Crystal, Space group, Theory, Remark, Result
Ag2HgSnS2Se2, Fmm2, BEEF-vdW, -, Hill shear modulus 11.43 GPa; Young's modulus E in the Hill approximation 31.34 GPa; Voigt-Reuss-Hill Poisson ratio ν_VRH 0.370; aggregate compressional wave velocity VP 3.153 km/s; shear sound speed (polycrystalline) 1.431 km/s; Debye temperature ΘD from the average sound velocity 157.9 K
MnNi2, Cmcm, MEAM (force field), not the ground state, Hill shear modulus 70.40 GPa; Young's modulus E in the Hill approximation 186.5 GPa; Voigt-Reuss-Hill Poisson ratio ν_VRH 0.325; aggregate compressional wave velocity VP 5.707 km/s; shear sound speed (polycrystalline) 2.909 km/s; Debye temperature ΘD from the average sound velocity 430.4 K
Na4ZnP2, R-3m, PET-OMat-S (machine-learned potential), -, Hill shear modulus 12.98 GPa; Young's modulus E in the Hill approximation 32.95 GPa; elastic modulus C11 48.00 GPa; elastic modulus C12 10.84 GPa; elastic modulus C13 8.43 GPa; elastic modulus C33 64.28 GPa
TiPdPt, P63/mmc, PET-OMAD-S (machine-learned potential), -, Hill shear modulus 60.72 GPa; Young's modulus E in the Hill approximation 165.5 GPa; elastic modulus C11 313.5 GPa; elastic modulus C12 186.3 GPa; elastic modulus C13 116.0 GPa; elastic modulus C33 353.4 GPa
SrAuSn2Ge, I4mm, PET-OMAD-S (machine-learned potential), -, Hill shear modulus 12.49 GPa; Young's modulus E in the Hill approximation 34.95 GPa; elastic modulus C11 70.91 GPa; elastic modulus C12 57.88 GPa; elastic modulus C13 47.36 GPa; elastic modulus C33 72.87 GPa
BaCuMnSe3, P2_1/m, SevenNet-0 (machine-learned potential), -, Hill shear modulus 15.34 GPa; Young's modulus E in the Hill approximation 40.93 GPa; Voigt-Reuss-Hill Poisson ratio ν_VRH 0.334; aggregate compressional wave velocity VP 3.313 km/s; shear sound speed (polycrystalline) 1.655 km/s; Debye temperature ΘD from the average sound velocity 190.7 K
Pt3Ag2, I4/mmm, EAM (force field), -, Hill shear modulus 47.92 GPa; Young's modulus E in the Hill approximation 130.2 GPa; elastic modulus C11 273.5 GPa; elastic modulus C12 115.3 GPa; elastic modulus C13 125.9 GPa; elastic modulus C33 158.1 GPa
InAl2P2Sb, Cm, PBEsol, -, Hill shear modulus 34.90 GPa; Young's modulus E in the Hill approximation 89.34 GPa; Voigt-Reuss-Hill Poisson ratio ν_VRH 0.280; empirically estimated Vickers hardness 5.269 GPa; aggregate compressional wave velocity VP 5.371 km/s
MgCd5S3Te3, P3m1, r2SCAN, -, Hill shear modulus 15.02 GPa; Young's modulus E in the Hill approximation 40.76 GPa; elastic modulus C11 68.22 GPa; elastic modulus C12 38.70 GPa; elastic modulus C13 33.44 GPa
V2NiPd5, I4/mmm, PET-OMat-S (machine-learned potential), -, Hill shear modulus 83.49 GPa; Young's modulus E in the Hill approximation 216.7 GPa; highest Γ-point phonon frequency of the simulation cell 245.7 cm^-1; VPd3–VNi3 mixing energy (Pm-3m endmembers as reference) 31.07 meV per atom; Voigt-Reuss-Hill Poisson ratio ν_VRH 0.298; aggregate compressional wave velocity VP 5.362 km/s
BaScTe2F, P4/mmm, WC, -, Hill shear modulus 34.10 GPa; Young's modulus E in the Hill approximation 85.13 GPa; elastic modulus C11 113.6 GPa; elastic modulus C12 31.63 GPa; elastic modulus C13 21.17 GPa; elastic modulus C33 132.3 GPa
Co2Cu4AgPt, Pmm2, MACE-MPA-0 (machine-learned potential), -, Hill shear modulus 51.48 GPa; Young's modulus E in the Hill approximation 137.4 GPa; Voigt-Reuss-Hill Poisson ratio ν_VRH 0.335; aggregate compressional wave velocity VP 4.404 km/s; shear sound speed (polycrystalline) 2.195 km/s; Debye temperature ΘD from the average sound velocity 310.9 K
AgNi4Sn, F-43m, MACE-MPA-0 (machine-learned potential), -, Hill shear modulus 42.80 GPa; Young's modulus E in the Hill approximation 116.0 GPa; elastic modulus C11 178.4 GPa; elastic modulus C12 111.3 GPa; elastic modulus C44 50.39 GPa; Voigt-Reuss-Hill Poisson ratio ν_VRH 0.355
Li2Ba2AsBi, P-6m2, PET-OMat-S (machine-learned potential), -, Hill shear modulus 22.20 GPa; Young's modulus E in the Hill approximation 53.28 GPa; elastic modulus C11 63.10 GPa; elastic modulus C12 14.91 GPa; elastic modulus C13 17.22 GPa; elastic modulus C33 44.29 GPa
TiPdPb, F-43m, PET-OMat-S+D3(BJ) (machine-learned potential), -, Hill shear modulus 43.78 GPa; Young's modulus E in the Hill approximation 117.8 GPa; elastic modulus C11 175.2 GPa; elastic modulus C12 103.5 GPa; elastic modulus C44 50.02 GPa; Voigt-Reuss-Hill Poisson ratio ν_VRH 0.346